Crystal & Space group & System & Functional & Zero phonon line (hole capture at charge 0) [eV] & Relaxation energy (hole capture at charge 0) [eV] & Mean phonon energy (hole capture at charge 0) [meV] & Lower bound on the Huang Rhys factor (hole capture at charge 0) & Classical barrier to nonradiative capture (hole capture at charge 0) [eV] & Emission peak if radiative (hole capture at charge 0) [eV] \\
\hline
3R-MoS2 & R3m & Cl on S's site, site 3a at 0 0 0.42 & r2SCAN+rVV10 with HSE06 band edges & 0.97 & 0.10 & 31 & 3.2 & 1.85 & 0.86 \\